Computed values

compound & space group & system & method & result \\
\hline
Cs$_2$Hg$_2$I$_4$Br$_2$·H$_2$O & Pc & - & r2SCAN+rVV10 & effective mass of electrons 0.35 m0 \\
B$_4$Re$_3$ & Cmcm & (100) facet & DFT (r2SCAN) & work function φ 4.8 eV \\
Sr3ZnNiO6 & R-3c & - & r2SCAN+U & averaged Sr self-IFC 137 N/m; averaged Zn self-IFC 117 N/m; averaged Ni self-IFC 531 N/m; averaged O self-IFC 164 N/m \\
ordered LiBa$_{0.5}$Ca$_{0.5}$P & P-3m1 & - & DFT (r2SCAN) & c$_V$(298 K) 0.528 kJ/(kg K) \\
HfMoNb & P4/nmm & - & hybrid DFT (HSE06) & calculated band gap 0.0 eV \\
Mg3Hg4S5Se2 & R3m & - & DFT (PBEsol) & atomic volume 25 A^3/atom \\
Be$_3$MgS$_3$Se & P3m1 & - & r2SCAN+SOC & enthalpy of formation -1.2 eV per atom \\
Nb$_3$Ru$_4$Sc & Pmmm & - & DFT (r2SCAN) & partial DOS of Sc 3d states at E$_F$ per eV and Sc atom 0.18; partial DOS of Nb 4d states at E$_F$ per eV and Nb atom 1.03; partial DOS of Ru 4d states at E$_F$ per eV and Ru atom 0.77 \\
CaCeK$_2$Se$_4$ & P2/m & - & hybrid DFT (HSE06) & calculated band gap 1.8 eV \\
Hf$_2$S$_5$SeTi & Cm & - & PET-OMat-S+D3(BJ) (machine-learned potential) & lowest zone-center optical phonon frequency (negative if imaginary) -59.70 1/cm \\
C14H15N3 & Cc & - & r2SCAN+rVV10 & atomic volume 9 A^3/atom \\
C26H38N6S2 & P-1 & - & r2SCAN+rVV10 & electron effective mass m$_e$* (13° off the b-axis) 1.5 m0; electron effective mass m$_e$* at 10° from a 5.9 m0 \\
Cr$_3$Nb$_2$Si & R-3m & - & DFT (r2SCAN) & shear modulus 123 GPa; modulus of elasticity 315 GPa; Poisson's ratio 0.28; density ρ 7.48 g/cm3; bulk modulus under hydrostatic loading 238 GPa; universal anisotropy index A^U 0.06 \\
ordered Sn$_{0.5}$Si$_2$Ge$_{1.5}$C & Cm & - & DFT (r2SCAN) & density of electronic states g(E) within roughly 0.4 eV on either side of the Fermi level 0.135 states/eV per atom \\
BiIn$_5$Sb$_2$SnTe & P1 & - & DFT (r2SCAN) & enthalpy of formation -0.2 eV per atom \\
GaAlO3 & Pna21 & - & DFT (r2SCAN) & conduction-band Fröhlich electron–phonon coupling constant 1.86; polaron binding energy E$_{pol}$ (electron) 141 meV; polaronic electron mass 0.50 m0; Fröhlich electron-phonon coupling parameter for holes 12.3; ⟨ħω_LO⟩ 74 meV \\
FeIn$_2$O$_6$Sc & R3 & - & r2SCAN+U shifted to the HSE06 gap & direct absorption onset at α = 1 μm⁻¹ 4.05 eV; calculated offset of the absorption onset above the band gap 0.15 eV; direct absorption onset at α = 10 μm⁻¹ 4.60 eV; direct contribution to the absorption coefficient at 589 nm 0.00 per μm; maximum theoretical PV efficiency for a 0.5-micrometer-thick absorber (direct absorption only) 0.0 % \\
Ca2MgBi2 & Ibam & - & r2SCAN+rVV10 & effective mass of electrons 0.56 m0 \\
Bi$_2$Pd$_9$Zr & P4/mmm & - & DFT (r2SCAN) & atomic volume 17 A^3/atom \\
AuBa$_8$Ni$_2$ & C2/m & - & DFT (r2SCAN) & ρ × λ (worst axis) 56.2 ×10⁻¹⁶ Ω m² \\
AgAuY$_2$ & Fm-3m & - & PET-OMAD-S (machine-learned potential) & atomic volume 23 A^3/atom \\
ordered Mg$_{0.5}$Zn$_{0.5}$Se & R3m & - & r2SCAN+rVV10 & rate of change of the band gap with pressure 67.2 meV/GPa; calculated hydrostatic deformation potential of the gap (dE_g/dlnV) -3.90 eV; calculated volume deformation potential of the minimum direct band gap -3.90 eV; bulk modulus under hydrostatic loading 58.0 GPa \\
GeIr2S3 & P21 & - & r2SCAN+rVV10 & shear modulus 117 GPa; modulus of elasticity 290 GPa \\
ordered Ca$_2$NCl$_{0.5}$I$_{0.5}$ & R-3m & - & mBEEF & enthalpy of formation -1.5 eV per atom \\